{"formula": "hexagonal CsGe3TaO9", "sg": "#188", "xc": "r²SCAN", "cell volume [Å³]": 454.7, "number of atoms in the cell": 28}
{"formula": "orthorhombic scandium aluminum nitride ScAlN2", "sg": "#33", "xc": "PBEsol", "cell volume [Å³]": 190.5, "number of formula units Z": 4}
{"formula": "orthorhombic intermetallic TiPtCu2", "sg": "#63", "xc": "SOGGA11", "cell volume [Å³]": 229.2, "number of atoms in the cell": 16, "volume per atom [Å³]": 14.33}
{"formula": "monoclinic In5GaP4Sb2", "sg": "#8", "xc": "r²SCAN", "cell volume (24 atoms) [Å³]": 662.5}
{"formula": "monoclinic yttrium scandium indium nitride Y2Sc2InN5", "sg": "#12", "xc": "PBE", "cell volume [Å³]": 262.6, "number of formula units Z": 2, "volume per atom [Å³]": 13.13}
{"formula": "cubic intermetallic LaRu", "sg": "#221", "xc": "r²SCAN", "cell volume [Å³]": 44.78, "number of formula units Z": 1, "volume per atom [Å³]": 22.39}
{"formula": "orthorhombic Rb(H2SeO3)(HSeO3)", "sg": "#19", "xc": "rVV10", "cell volume (Z = 4) [Å³]": 659.0}
{"formula": "monoclinic Gd3VO5(OH)3", "sg": "#11", "xc": "r2SCAN+U", "cell volume (30 atoms) [Å³]": 337.2}
{"formula": "NaCl-type neptunium monophosphide", "xc": "r²SCAN", "cell volume [Å³]": 185.6, "number of formula units Z": 4}
{"formula": "orthorhombic PbSi5C6", "sg": "#21", "xc": "GFN1-xTB (tight binding)", "cell volume (24 atoms) [Å³]": 288.4}
{"formula": "cubic intermetallic LiSc", "sg": "#221", "xc": "r2SCAN+rVV10", "cell volume (Z = 1) [Å³]": 42.34}
{"formula": "trigonal SiGe2", "sg": "#164", "xc": "LDA", "cell volume (6 atoms) [Å³]": 126.0}
{"formula": "orthorhombic VOTe", "sg": "#31", "xc": "PET-OMat-S (machine-learned potential)", "remark": "doubtful: it relaxed to a cell whose proportions differ from the given one's by over 8%", "cell volume (6 atoms) [Å³]": 130.9}
{"formula": "tetragonal Ga2SiSe", "sg": "#122", "xc": "HSE06+D3", "cell volume (Z = 4) [Å³]": 359.4}
{"formula": "tetragonal CuAgHgSnSe4", "sg": "#82", "xc": "LDA+U", "cell volume [Å³]": 399.1, "number of atoms in the cell": 16, "volume per atom [Å³]": 24.94}
{"formula": "cubic silver bismuth selenide Ag3BiSe4", "sg": "#215", "xc": "PET-OMAD-S (machine-learned potential)", "cell volume (8 atoms) [Å³]": 218.2}
{"formula": "trigonal intermetallic SrLaAg2Pb2", "sg": "#164", "xc": "r²SCAN", "cell volume (6 atoms) [Å³]": 172.1}
{"formula": "inverse spinel cobalt gallate", "sg": "#74", "xc": "RPBE", "cell volume (28 atoms) [Å³]": 304.6}
{"formula": "rhombohedral lithium hafnium selenide Li5Hf3Se8", "sg": "#166", "xc": "r2SCAN+rVV10", "cell volume (hexagonal axes) [Å³]": 949.9, "number of formula units Z": 3, "volume per atom [Å³]": 19.79}
{"formula": "cubic potassium mercury thallium telluride KHgTlTe", "sg": "#216", "xc": "r²SCAN", "cell volume (Z = 4) [Å³]": 544.4}
{"formula": "α-lead fluoride", "sg": "#62", "xc": "PBE", "cell volume (Z = 4) [Å³]": 202.5}
{"formula": "orthorhombic lanthanum germanide La2Ge3", "sg": "#71", "xc": "r²SCAN", "cell volume [Å³]": 251.6, "number of atoms in the cell": 10}
{"formula": "triclinic Cu6Ge5O14(CO4)", "sg": "#1", "xc": "r2SCANh", "cell volume [Å³]": 477.6, "number of atoms in the cell": 30}
{"formula": "orthorhombic sodium titanium oxide Na2TiO3", "sg": "#36", "xc": "r²SCAN", "cell volume [Å³]": 346.8, "number of formula units Z": 4}
{"formula": "tetragonal In2Ga2BSb5", "sg": "#119", "xc": "MACE-MPA-0 (machine-learned potential)", "cell volume (20 atoms) [Å³]": 593.1}
{"formula": "monoclinic intermetallic HfTi2Bi", "sg": "#11", "xc": "PET-MAD-S 1.6 (machine-learned potential)", "cell volume [Å³]": 164.6, "number of atoms in the cell": 8}
{"formula": "CrB-type YGe", "sg": "Cmcm", "xc": "MACE-MPA-0 (machine-learned potential)", "cell volume (8 atoms) [Å³]": 184.2}
{"formula": "cubic Si3As4", "sg": "#227", "xc": "LDA", "cell volume [Å³]": 1084, "number of atoms in the cell": 56}
{"formula": "SmMgPt", "sg": "P-62m", "xc": "r²SCAN", "cell volume [Å³]": 197.5, "number of formula units Z": 3, "volume per atom [Å³]": 21.95}
{"formula": "cubic titanium", "sg": "#229", "xc": "revPBE", "cell volume (2 atoms) [Å³]": 35.45, "volume per atom [Å³]": 17.72}
{"formula": "triclinic Sr15Cu8SnIr8O48", "sg": "#1", "xc": "r2SCAN+U", "cell volume (Z = 1) [Å³]": 985.6}
{"formula": "MoAl5", "sg": "R-3c", "xc": "PBE", "cell volume (hexagonal axes, 36 atoms) [Å³]": 558.4, "volume per atom [Å³]": 15.51}